Calculated properties

crystal	space group	case	method	remark	result
ScPSe2S2	P-1, #2	electrons in the conduction band	HSE06 + spin-orbit coupling	-	absolute Seebeck coefficient S(T = 300 K) at doping level N = 1e+18 cm⁻³ -538 uV/K; absolute Seebeck coefficient S(T = 300 K) at doping level N = 1e+19 cm⁻³ -341 uV/K; absolute Seebeck coefficient S(T = 300 K) at doping level N = 1e+20 cm⁻³ -154 uV/K; absolute Seebeck coefficient S(T = 300 K) at doping level N = 1e+21 cm⁻³ -31 uV/K
Rb2Ce2US6	C2/m, #12	-	r²SCAN+rVV10	-	minimum uranium–sulfur bond distance d_min 2.71 angstrom; minimum cerium–sulfur bond distance d_min 2.85 angstrom; minimum rubidium–sulfur bond distance d_min 3.36 angstrom
ZnHfRuO6	P-31c	-	DFT-r2SCAN	-	density 7.29 g/cm^3; ΔE vs. competing phases 126 meV per atom; cohesive energy E_c 5.38 eV/atom; density of states at the Fermi level 0.33 per eV per atom
Pt3AuAl8	Pm-3m	-	rMS-RPBEl	-	average volume per atom 18 Å³ per atom
Cr2CoGe	F-43m, #216	-	DFT-r2SCAN	-	magnetic moment 0.3 Bohr magnetons per atom
RbScO2	P6_3/mmc, #194	under 6 GPa pressure	rev-vdW-DF2	without LO-TO splitting	maximum zone-center phonon frequency (no LO-TO splitting) 609 cm^-1
CrxMn1−xB4 (x = 0.75)	Pnnm, #58	disordered solid solution	DFT-r2SCAN	-	average volume per atom 7 Å³ per atom
Mg5ZnIn8	I-4, #82	-	DFT-r2SCAN	-	average volume per atom 24 Å³ per atom
sulvanite-type Cu3TaS4	P-43m	F on S's site	r²SCAN with HSE06 band edges	-	(1+/0) defect level above the top of the valence band 2.00 eV; donor ionization energy (1+/0) 0.92 eV; acceptor ionization energy (0/1−) 2.54 eV; (0/1−) defect level below the bottom of the conduction band 0.38 eV
Y3Bi2Te	Immm	-	r²SCAN+rVV10	-	formation energy -1.3 eV/atom
MgIr2O6	P4_2/mnm, #136	-	DFT-r2SCAN	-	zz component of the Mg electric-field-gradient tensor in its principal axis system 1.00 ×10²¹ V/m²; EFG asymmetry parameter η at the Mg site 0.09; magnitude of C_Q(Mg) 4.79 MHz; highest pure quadrupole resonance frequency of magnesium 1.43 MHz
K4SnO4	P-1	V on Sn's site, in the growth that favours it most	r²SCAN with HSE06 band edges	further charges may be stable; Its formation energy is below zero at every Fermi level, so either the crystal takes up this defect in bulk, or a competing phase that would limit it isn't listed	defect formation energy E^f for a mid-gap Fermi level -1.35 eV
SrAu2Al4	Pnma, #62	-	DFT-r2SCAN	-	minimum gold–aluminum bond distance d_min 2.52 angstrom; minimum strontium–aluminum bond distance d_min 3.35 angstrom
C20H40N4P2	P-1, #2	-	r²SCAN+rVV10	-	energy separation between the two highest valence bands 0.73 eV
VRu2Zn	P4/mmm	-	MACE-MPA-0 (machine-learned potential)	-	arithmetic mean of the Voigt and Reuss shear moduli 105.8 GPa; VRH Young's modulus 275.0 GPa; C11 374.7 GPa; C12 206.9 GPa; C13 150.4 GPa; C33 309.7 GPa
rhombohedral La2NiMnO6	-	(10-11) slab, outermost layer a half layer of Ni, subsurface O	r²SCAN+U	-	out-of-plane displacement of outer nickel atoms (positive away from the slab centre) -0.41 angstrom
Y3Fe4B4C3	I4/mmm, #139	-	DFT-r2SCAN	-	elastic tensor component C11 213 GPa; elastic tensor component C12 110 GPa; elastic tensor component C13 43.6 GPa; elastic tensor component C33 289 GPa; elastic tensor component C44 73.3 GPa; elastic tensor component C66 158 GPa
AuCd-type MoIr	-	-	r²SCAN, from the Fermi surface	-	directionally averaged Drude plasma energy 6.85 eV
LiVO2	C2/m, #12	-	r²SCAN+U	-	high-frequency edge of the phonon DOS 677 cm^-1; highest long-wavelength LO phonon frequency ω_LO 677 cm^-1; phonon band center 374 cm^-1; Debye temperature from the first moment of the phonon density of states 718 K; largest gap in the phonon spectrum 0 cm^-1; energy of zero-point lattice vibrations 69.6 meV per atom
BaSrTcO4	I4mm, #107	-	r²SCAN shifted to the HSE06 gap	-	threshold energy for direct absorption of 1 per micrometer 3.33 eV; theoretical absorption onset relative to the band gap 0.48 eV; threshold energy for direct absorption of 10 per micrometer 3.41 eV; direct absorption coefficient at 589 nm 0.00 per μm; η_max of an ideal 0.5 μm thick solar cell (direct transitions only) 1.8 %
BaPd3Si2	C2/m, #12	-	DFT-r2SCAN	-	interband part of Im ε(ω) at a photon energy of 3 eV 7.1; interband part of Im ε(ω) at a photon energy of 5 eV 5.5
Au8In2Al	C2/m, #12	-	DFT-r2SCAN	-	number of electrons in occupied 3p states per Al atom 2.5; occupied Al 3p band center relative to the Fermi level -4.20 eV
AgInSiS4	I-4	-	DFT-r2SCAN	-	isochoric specific heat capacity (298 K) 0.404 J/g·K
LiCuSnO4	C2/m, #12	-	DFT-r2SCAN	-	electron effective mass for density of states calculations 11 m0; conduction band effective density of states N_c at 300 K 9.2e+20 per cm³; energy separation to the next conduction band of the same spin 0.01 eV; valence-band hole effective mass 2.9 m0; density of states effective mass of holes 3.8 m0; effective valence band density of states (300 K) 1.9e+20 per cm³